Computed values

Compound, Symmetry, Functional, Result
LiBaAs, P-6m2, PET-OMAD-S (machine-learned potential), unit cell volume 78.92 Å³; number of formula units Z 1
Ga4Al2PSb5, R3, DFT-r2SCAN, "unit-cell volume (hexagonal axes, 36 atoms) 988.7 Å³"